Calculations on CoIO6Rh (P-31c, no. 163) with r2SCAN yield a magnitude of the O quadrupole coupling constant of 9.07 MHz and a maximum oxygen nuclear quadrupole resonance (NQR) frequency of 2.50 MHz.
Calculations on Cl3Gd3O6W (P63/m, no. 176) (at 600 K) with r2SCAN yield a κL of 1.3 W m-1 K-1, a phonon thermal conductivity of the isotopically pure crystal of 1.3 W m-1 K-1, a lattice thermal conductivity including grain-boundary scattering (100 nm grains) of 1.2 W m-1 K-1, a lattice thermal diffusivity αL of 0.50 mm²/s, a volumetric heat capacity at constant volume of 2.66 MJ/(m³ K) and a heat-capacity-weighted anharmonic linewidth (% of frequency) of 6.5.
Calculations on Mo2SeS3 (P3m1) with r2SCAN+rVV10 yield a percent expansion of the a axis for 1% volume expansion of 0.11 and a Δc/c0 in percent at a ΔV/V0 of 1% of 0.78.
With HSE06, we obtain for Sn-site Al in kesterite-type Cu2Se4SnZn a transition level ε(0/-) measured from the VBM of 0.03 eV and a transition level ε(0/-) measured down from the CBM of 0.96 eV.